DFT results

Compound; Space group; Functional; Result
Ag3AsTe2S2; C2; r²SCAN+rVV10; "volume of the unit cell 397.9 Å³; number of atoms in the cell 16"
Ca3OSi; Imma; HSE06; "volume of the conventional unit cell 416.3 Å³; number of atoms in the cell 20; volume per atom 20.82 Å³"